Q: What does PBEsol give for Hf2ZnN (space group R-3m) (-1.2% biaxial strain in the (0001) plane)?
A: The density of states within about 0.2 eV of the Fermi energy is 0.445 states/eV per atom, the energy difference ΔE with respect to the unstrained lattice is 4.160 meV per atom and the average in-plane stress (tensile positive) is -3.455 GPa.